First-principles data

compound & symmetry & case & method & remark & result \\
\hline
O₃SrTi & - & calcium interstitial migration, tetragonal, +2 charge state & RPA+ on r2SCAN's orbitals & this method missed its lab check & migration barrier in all three dimensions 1.51 eV \\
Au3Li & Pm-3m & on the lattice of Au3Cu & GGA-PBEsol & - & density of states within about 0.2 eV of the Fermi energy 0.305 states/eV per atom; mean Fermi velocity ⟨vF⟩ 7.307 10⁵ m/s; ħω_p (directional average) 6.090 eV; ⟨ρλ⟩ (orientational average) 13.29 10⁻¹⁶ Ω m² \\